YRu2GeSi [I4mm] (+3% biaxial strain in the (001) plane) was studied in PBEsol (remark: without LO-TO splitting), where its ω_max(Γ) equals 375 1/cm.
Within AM05, LiTaO2 [#187] (remark: doubtful: it includes the strain energy of another functional's geometry) is found to have a formation energy from the elements of -1.9 eV/atom.
A zinc dopant on a germanium site (4-fold site) in La2Ir4Ge3Si [#21] (1/9 substitution) was studied in PBEsol, where its density of states within about 0.4 eV of the Fermi energy equals 0.547 states/eV per atom.
Within r²SCAN, V2Rh9Pd [P4/mmm] is found to have a NN V–Rh separation of 2.60 Å, a minimum Rh–Rh interatomic distance of 2.64 Å and a NN Rh–Pd separation of 2.68 Å.
Within PBEsol, Ti4NbV3Si4 [#121] is found to have a lowest zone-center optical phonon frequency (negative if imaginary) of 122.0 1/cm.
Within r2SCAN+rVV10, TeO2(100) [P41212] covered by CuAu3(100) [Pm-3m] is found to have a minimum atom–atom distance between film and substrate of 1.92 Å and an interface dipole of 0.73 eV.
elemental silver [#229] (ε_[001] = +3.6%, uniaxial) was studied in PBEsol, where its density of states within about 0.2 eV of the Fermi energy equals 0.275 states/eV per atom, its mean Fermi speed equals 13.85 10⁵ m/s and its uniaxial stress (tension positive) equals -1.491 GPa.
Within HSEsol, Cu2SnSeS2 [#9] is found to have a calculated lowest direct bandgap of 0.70 eV, a D_calc of 5.23 g/cm³ and a ΔE vs. competing phases of -6 meV per atom.
RuAsO4 [#109] was studied in r²SCAN, where its absolute value of eQV_zz/h at the arsenic nucleus equals 53.2 MHz and its highest pure quadrupole resonance frequency of arsenic equals 27.6 MHz.
Within r2SCAN+rVV10, Ba3Te2Se [#164] (300 K) is found to have a median MFP of heat-carrying phonons of 28 nm, a median group velocity of heat-carrying phonons of 1.6 km/s and a τ_median of heat-conducting phonons of 15 ps.
Within r2SCAN+rVV10, Pd(110) [Fm-3m] covered by Na(110) [Im-3m], fit 4 is found to have a work per unit area to separate the interface into two free surfaces of 2.09 J/m², a minimum atom–atom distance between film and substrate of 2.72 Å and a work function of Na minus that of Pd of -1.89 eV.
Within r²SCAN, Li2Sn(OH)6·2H2O [#14] is found to have a H 1s orbital occupancy per atom of 0.3 and an occupied H 1s band center relative to the valence band maximum of -5.38 eV.
CaMg2Zn [#129] was studied in r²SCAN, where its average Bader volume of Ca equals 16.1 Å^3, its average Bader volume of Mg equals 18.9 Å^3 and its average Bader volume of Zn equals 43.7 Å^3.
Within PET-OMAD-S+D3(BJ) (machine-learned potential), a sheet of AlPSe3 [R3] (4 layers) is found to have a cleaving energy of 0.6 J/m².
Within r2SCAN+rVV10, Y4AgTeSe2 [P2/m] is found to have a density of states at the Fermi level of 0.56 per eV per atom.
Within r2SCAN+rVV10, Er4Sb3 [#220] is found to have a D_calc of 9.27 g/cm³, a ΔE vs. competing phases of 47 meV per atom and a density of states at the Fermi energy of 0.87 per eV per atom.
Within r2SCAN+rVV10, Li2LaCeSe4 [#10] is found to have a net magnetic moment μ of 0.1 μ_B/atom.
Within r²SCAN, CaZrZn2 [#123] is found to have an interband contribution to ε2 at 0.5 eV of 18, an interband contribution to ε2 at 0.75 eV of 27, an interband contribution to ε2 at 1 eV of 25, an interband contribution to ε2 at 1.25 eV of 19, an interband contribution to ε2 at 1.5 eV of 21 and an interband contribution to ε2 at 2 eV of 22.
The (102) face of TbMnSi [#129] (top layer Si, then Tb and Mn) was studied in r²SCAN, where its surface energy σ equals 1.7 J/m².
Within r²SCAN, Zr2Ni2Cu2GaAl [#115] is found to have an interband contribution to ε2 at 0.5 eV of 3.9, an interband contribution to ε2 at 0.75 eV of 49, an interband contribution to ε2 at 1 eV of 40, an interband contribution to ε2 at 1.25 eV of 29, an interband contribution to ε2 at 1.5 eV of 22 and an interband contribution to ε2 at 2 eV of 14.
Within HISS, chalcopyrite AgFeSe2 [I-42d] is found to have a lowest zone-center optical phonon frequency (negative if imaginary) of 34.89 1/cm.
W2Rh9Ga [P4/mmm] was studied in r²SCAN, where its incompressibility equals 276 GPa.
Within r2SCAN shifted to the HSE06 gap+SOC, Bi3InS6 [#36] is found to have a na(589 nm) of 4.64, a nb(589 nm) of 4.63 and a n (E ∥ c, λ = 589 nm) of 4.50.
Within r2SCAN+rVV10, Al(100) [Fm-3m] covered by TiN(100) [Fm-3m] is found to have a work per unit area to separate the interface into two free surfaces of 1.34 J/m², a minimum atom–atom distance between film and substrate of 2.02 Å and a work function of TiN minus that of Al of -1.58 eV.
Within PBEsol, BaSrAsI [#160] (remark: doubtful) is found to have a static dielectric constant κ of 13.
BaCu2Ge2 [#129] was studied in r²SCAN, where its interband contribution to ε2 at 3 eV equals 10 and its interband contribution to ε2 at 5 eV equals 7.1.
BaAlH5 [#33] was studied in r²SCAN, where its phonon cut-off frequency ν_max equals 1750 1/cm, its highest Γ-point LO phonon wavenumber equals 1750 1/cm, its average phonon frequency equals 771 1/cm, its first-moment Debye temperature equals 1479 K, its largest gap in the phonon spectrum equals 243 1/cm and its zero-point energy equals 143.4 meV per atom.
Within PBEsol, GaAlSb2 [P2/m] is found to have a θD^el of 249.5 K.
CuAu-ordered copper aluminium diselenide [#115] was studied in r2SCAN+rVV10, where its mass-specific isochoric heat capacity at 298 K equals 0.373 J/(g K).
amorphous Al78Mg22 oxide was studied in r2SCAN+rVV10 (remark: a learned potential made the glass), where its material density equals 3.07 g/cm³.
Within r2SCAN+rVV10, PdAu2Sb6 [P-31m] is found to have a Vzz(Pd) of -1.85 ×10²¹ V/m², a η of the EFG at Pd of 0.00, an absolute value of eQV_zz/h at the palladium nucleus of 29.6 MHz, a highest pure quadrupole resonance frequency of palladium of 8.87 MHz, a Vzz(Sb) of 4.61 ×10²¹ V/m² and a η of the EFG at Sb of 0.98.
Tl2Sc2PaS6 [#12] was studied in r2SCAN+rVV10, where its E_hull equals 42 meV per atom, its cohesion energy equals 5.15 eV/atom, its D_calc equals 5.33 g/cm³ and its SOC-corrected formation energy equals -1.626 eV/atom.